Computed values

V2RhGe (P21/m) was studied in r2SCAN, where its volume magnetization μ_0M equals 0.10 T and its spin polarization of the density of states at the Fermi level equals -45 %.
Within r2SCAN, GeSb2S4 (I-4m2, tetragonal) (constrained to the GeSb2Se4 lattice) is found to have an average nearest-neighbor distance of 2.767 angstrom and a mean radius of the first coordination shell around the sulfur site of 2.829 angstrom.